First-principles data

1. MgSnAsP (I212121, #24), Li_Mg, at the allowed chemical potentials that minimize its formation energy: r2SCAN+rVV10 with HSE06 band edges formation energy with Fermi level in mid gap 0.82 eV
2. intermetallic Sr2Pd2In (Immm, #71): r2SCAN meta-GGA calculated band gap 0.00 eV
3. monoclinic ZrO2 (P21/c, #14), F_O–Cl_O pair: r2SCAN meta-GGA transition level above valence band (+4/+2) -0.42 eV, transition level above valence band (+2/+1) 3.91 eV, transition level above valence band (+1/0) 4.05 eV
4. intermetallic Sr2Pt3AuZn4 (P-4m2, #115): r2SCAN meta-GGA mean Bader basin volume (Sr) 18.2 Å³, mean Bader basin volume (Pt) 27.0 Å³, mean Bader basin volume (Au) 23.9 Å³, mean Bader basin volume (Zn) 14.4 Å³
5. Cs2LiCdBr5 (Cmc21): r2SCAN+rVV10 volume 34.8 Å³ per atom
6. AcIF2 (P-3m1, #164): r2SCAN+rVV10 energy above hull 0.0 meV/atom, cohesive energy 5.50 eV/atom, density 6.79 g/cm³, formation energy with spin-orbit coupling -3.720 eV/atom
7. gold gallium oxide AuGaO2 (R-3m, #166), electron carriers: r2SCAN+SOC (remark: The undoped crystal's own electrons and holes change the coefficient by 10 μV/K or more up to 10¹⁸ per cm³ at 300 K, up to 10¹⁹ at 600 K and up to 10²⁰ at 900 K, and the second set's often at heavier doping and lower temperature too. Those values, of which some even have their sign reversed, hang on the gap, and on giving electrons and holes the same relaxation time. r2SCAN usually makes a gap too narrow. HSE06 gives these bands a gap of 0.94 eV) highest power factor over relaxation time (with a coefficient of at least 100 microvolt per K, 900 K) 13 ×10¹⁰ W/(m K² s)
8. Sr2ScSbO6 (I4/m, #87): r2SCAN meta-GGA energy above hull 0.0 meV/atom, cohesive energy 5.68 eV/atom, density 5.58 g/cm³, formation energy with spin-orbit coupling -2.959 eV/atom [experiment: Sr2ScSbO6 (tetragonal): density = 5.49 g/cm³]
9. strontium iron rhodium arsenide SrFeRhAs2 (I-4m2, #119), (100) facet, thickness t = 6.0 Å: DFT (PBEsol) net magnetic moment 0.37 μB per atom
10. strontium palladium phosphide SrPdP2 (Cmcm, #63): r2SCAN meta-GGA states at the Fermi level per eV per atom of its element (Sr 4d) 0.14, states at the Fermi level per eV per atom of its element (Pd 4d) 0.26, states at the Fermi level per eV per atom of its element (P 3p) 0.33
11. KAs4O6At (P6/mmm, #191): r2SCAN+rVV10 field gradient Vzz (At) 12.4 ×10²¹ V/m², field gradient's asymmetry (At) 0.00
12. YCrF6 (Fm-3m): r2SCAN+U electrons per atom (filled shells, Y 4d) 0.9, band centre from the valence band top (filled shells, Y 4d) -4.09 eV, electrons per atom (filled shells, Cr 3d) 3.8, band centre from the valence band top (filled shells, Cr 3d) -2.01 eV, electrons per atom (filled shells, F 2p) 5.6, band centre from the valence band top (filled shells, F 2p) -3.53 eV
13. intermetallic NbSn5 (Pmma, #51): r2SCAN meta-GGA colour CIELAB (L*) 85, colour CIELAB (a*) -1, colour CIELAB (b*) 0.00, colour CIELAB (C*) 1
14. CuIn2PS2 (I-4m2, #119): r2SCAN meta-GGA shear modulus 28.7 GPa, Young's modulus 76.0 GPa, Poisson ratio 0.32, density 4.73 g/cm³, hydrostatic bulk modulus 71.0 GPa, universal anisotropy index 0.91
15. strontium bismuth manganese oxide SrBiMn2O6 (Cm, #8): r2SCAN+U shear modulus 75.5 GPa, Young's modulus 193 GPa, Poisson ratio 0.27, density 7.12 g/cm³, hydrostatic bulk modulus 141 GPa, universal anisotropy index 0.28
16. Cu2In2Se3S (C2, #5): r2SCAN meta-GGA energy above hull 2 meV/atom, cohesive energy 3.47 eV/atom, density 5.49 g/cm³